DFT results

We ran HSE06 on the neutral palladium self-interstitial (Pdᵢ) in Ti₄PdS₈ (space group C2/m, monoclinic) (supercell size: 26 atoms, reference: pure elements) (remark: doubtful: it includes the strain energy of another functional's geometry) and found that its ΔEf is 0.06 eV.

When NdHo₃S₆ (space group P2₁/m, monoclinic) (T = 600 K) is calculated with r2SCAN, the frequency at which the normalised accumulated lattice thermal conductivity reaches 50% is 43 cm-1 and the frequency at which the normalised accumulated lattice thermal conductivity reaches 90% is 103 cm-1.

When CoNi₅ (space group P4/mmm, tetragonal) ((001) in-plane biaxial strain of +1%) is calculated with PET-OMat-S (machine-learned potential), the strain-induced change in total energy is 1.661 meV per atom and the mean in-plane normal stress in the tension-positive convention is 2.399 GPa.

When HfFeSb (space group F4̄3m, cubic) is calculated with r2SCAN, the interband contribution to ε2 at 0.5 eV is 18, the interband contribution to ε2 at 0.75 eV is 5.1, the interband contribution to ε2 at 1 eV is 5.2, the interband contribution to ε2 at 1.25 eV is 6.5, the interband contribution to ε2 at 1.5 eV is 3.4 and the interband contribution to ε2 at 2 eV is 13.

We ran r2SCAN on CdFe2Te4 (space group Pc) and found that its atomic volume is 31.8 Å3/atom.

We ran vdW-DF2 on W₄S₆TeSe (space group Pm, monoclinic) and found that its calculated VBM–CBM gap is 0.66 eV.

When Y₂Cu₂O₅ (space group Pna2₁, orthorhombic) is calculated with r2SCAN, the number of electrons in occupied 4d states per Y atom is 1.2, the normalized first moment of the occupied Y 4d projected density of states about the VBM is -3.61 eV, the number of electrons in occupied 3d states per Cu atom is 9.2, the normalized first moment of the occupied Cu 3d projected density of states about the VBM is -2.32 eV, the number of electrons in occupied 2p states per O atom is 5.0 and the normalized first moment of the occupied O 2p projected density of states about the VBM is -3.11 eV.

We ran r2SCAN on MgRhB (space group P6₂22, hexagonal) and found that its electron-phonon interaction constant λel-ph is 0.58, its relative contribution of the three lowest phonon branches to λ is 22 %, its critical temperature for superconductivity is 2.7 K, its Tc (anisotropic) is 2.7 K, its Tc^McMillan is 3.2 K and its superconducting transition temperature from the Allen–Dynes formula is 3.3 K.

We ran r2SCAN on Nb5Mo (space group Cmmm) (-2.4% uniaxial strain along [010]) and found that its wavenumber of the lowest-lying optical phonon at the Brillouin zone centre (negative if imaginary) is 125.9 cm-1.

When Y₆RhSe₃S₂ (space group C2/m, monoclinic) is calculated with r2SCAN, the calculated VBM–CBM gap is 0.00 eV.

When Ag3Ga (space group Imm2) is calculated with r2SCAN, the number of electrons in occupied 4d states per Ag atom is 9.8, the occupied Ag 4d band centre relative to EF is -5.08 eV, the number of electrons in occupied 4s states per Ga atom is 1.4, the occupied Ga 4s band centre relative to EF is -6.48 eV, the number of electrons in occupied 4p states per Ga atom is 2.6 and the occupied Ga 4p band centre relative to EF is -3.50 eV.

When SrZrN₂ (space group R3̄m, rhombohedral) is calculated with r2SCAN, the valence band edge slope dE_v/dT at room temperature with fixed lattice parameters is -0.33 meV/K, the ZPR_v at fixed lattice constants is 61 meV and the electron–phonon renormalisation of the valence band maximum at room temperature with fixed lattice parameters is -33 meV.